orthorhombic I by rev-vdW-DF2 → volume of the conventional unit cell 327.6 Å³, number of atoms in the cell 8
Zr2TcAl3 (P63/mmc, #194) by r2SCAN meta-GGA → unit cell volume (12 atoms) 208.7 Å³
AgAlP2Se5S (P1) by rVV10 → volume of the conventional unit cell 237.9 Å³, number of atoms in the cell 10
defect chalcopyrite CdGa2Se4 by MACE-MPA-0 (machine-learned potential) → cell volume V 381.9 Å³, number of formula units Z 2
ErRuGa3 (Pm-3m, #221) by r2SCAN meta-GGA → unit cell volume 255.5 Å³, number of formula units Z 3
ZrV3C4 (R-3m) by r2SCAN meta-GGA → volume of the unit cell (hexagonal axes, Z = 3) 237.0 Å³, volume per atom 9.877 Å³
ZrVO4 (Pc, #7) by DFT (PBEsol) → conventional cell volume 126.1 Å³, number of formula units Z 2
Mg3Ag2P2Te (P4/mmm) by SevenNet-l3i5 (machine-learned potential) → unit-cell volume (Z = 1) 159.9 Å³